At the GGA-PBEsol level, the point defect Ni_Zr (q = 0) in tetragonal ZrFeNiSi₂ (#119) (25-atom cell) shows a density of states within about 0.4 eV of the Fermi level of 0.656 states/eV per atom.
At the r2SCAN+SOC level, La2Pt3AgSn4 (P-4m2) shows a density of states within about 0.4 eV of the Fermi level of 0.427 states/eV per atom.
At the PBEsol+U level, trigonal Ba₃TaTi₂O₉ (#164) shows a density of states within about 0.4 eV of the Fermi level of 0.213 states/eV per atom.
At the LDA level, the point defect V_Cu (q = 0) (site 2 of 4) in monoclinic Mg₃YCu₈ (#8) (36-atom cell) shows a density of states within about 0.4 eV of the Fermi level of 0.460 states/eV per atom.
According to r²SCAN, orthorhombic Pd₅Sn (#65) has a density of states within about 0.4 eV of the Fermi level of 0.690 states/eV per atom.
According to r2SCAN+rVV10, the point defect Mn_Ni (site 3 of 3) in hexagonal WNi₇ (#187) (1 in 21) (remark: doubtful: the cells may be in different spin or electronic states, so their differences needn't come from the stated change) has a density of states within about 0.4 eV of the Fermi level of 1.069 states/eV per atom and a net spin moment of the cell of 6.31 μB.
At the revTPSS level, HfPd9Sn2 (P4/mmm) shows a density of states within about 0.4 eV of the Fermi level of 0.266 states/eV per atom.
According to LDA (VWN), tetragonal TiMnAl₂ (#123) has a density of states within about 0.4 eV of the Fermi level of 0.783 states/eV per atom, a spin polarisation near the Fermi level of -19.64 % and a largest spin moment on one atom of 2.155 μB.
At the BEEF-vdW level, orthorhombic ordered Sr₁.₅Ca₁.₅Zn (#51) (2 + 2 superlattice) shows a density of states within about 0.4 eV of the Fermi level of 1.014 states/eV per atom.
At the GAM level, Ga6AlN6Sb (R3m) shows a density of states within about 0.4 eV of the Fermi level of 0.094 states/eV per atom.
At the r2SCAN+SOC level, the point defect Hᵢ (q = 0) in rhombohedral Rh₃Al₄ (#166) (28-atom cell) shows a density of states within about 0.4 eV of the Fermi level of 0.368 states/eV per atom.
At the vdW-DF2 level, pyrochlore Y₂V₂O₇ shows a density of states within about 0.4 eV of the Fermi level of 0.463 states/eV per atom, a spin polarisation near the Fermi level of 95.40 % and a largest spin moment on one atom of 0.986 μB.
At the r²SCAN level, monoclinic Ag₃CoCu₆Al₂ (#8) (on the lattice of Ru3CoCu6Al2) shows a density of states within about 0.4 eV of the Fermi level of 0.318 states/eV per atom, a spin polarisation near the Fermi level of -11.59 % and a largest spin moment on one atom of 1.895 μB.
According to r2SCAN+D3(BJ), the point defect N_S (site 1 of 2) in monoclinic ordered PtS₀.₅SeTe₀.₅ (#8) (1 in 6) has a density of states within about 0.4 eV of the Fermi level of 0.198 states/eV per atom.
At the OFR2 level, tetragonal ScNbPd₁₄ (#123) shows a density of states within about 0.4 eV of the Fermi level of 1.013 states/eV per atom.
According to GGA-PBEsol, the point defect V_Sc (q = 0) (site 1 of 2) in monoclinic Sc₂HfTaC₄ (#10) (32-atom cell) has a density of states within about 0.4 eV of the Fermi level of 0.388 states/eV per atom.
According to r²SCAN, ScNiNO (Pmmm) has a density of states within about 0.4 eV of the Fermi level of 0.019 states/eV per atom and a largest spin moment on one atom of 1.526 μB.
According to HSE, the point defect Ir_Ru (next to 6 Sc and 2 Sn) in trigonal Sc₂Ru₃Sn (#164) (1 in 18) has a density of states within about 0.4 eV of the Fermi level of 0.418 states/eV per atom.
At the r²SCAN level, orthorhombic SrCu₂O₃ (#59) (-3% uniaxial strain along [001], other dimensions held) shows a density of states within about 0.4 eV of the Fermi level of 0.292 states/eV per atom.
At the GGA-PBEsol level, orthorhombic Cr₂Ru₃Rh₃Cd₄ (#47) (remark: doubtful: the cells may be in different spin or electronic states, so their differences needn't come from the stated change) shows a density of states within about 0.4 eV of the Fermi level of 1.101 states/eV per atom.
At the r²SCAN level, Si substituting for Cr in Cr2AlC MAX phase (P63/mmc) (1 in 16) (remark: doubtful) shows a density of states within about 0.4 eV of the Fermi level of 0.532 states/eV per atom, a spin polarisation near the Fermi level of 17.63 %, a net spin moment of the cell of 14.53 μB and a largest spin moment on one atom of 1.548 μB.
At the r2SCAN+SOC level, Pt substituting for Ni in TiNi2Cu (P4/mmm) (12.5% Pt) shows a density of states within about 0.4 eV of the Fermi level of 0.473 states/eV per atom.
At the GGA-PBEsol level, tetragonal EuFe₂Si₂ (#139) (remark: doubtful) shows a density of states within about 0.4 eV of the Fermi level of 1.875 states/eV per atom, a spin polarisation near the Fermi level of 68.10 % and a largest spin moment on one atom of 6.593 μB.
At the HSE level, a neutral Zn vacancy (next to 1 Ga and 2 Zn) in Hf2Zn3Ga (Pmm2) (36-atom cell) shows a density of states within about 0.4 eV of the Fermi level of 0.366 states/eV per atom.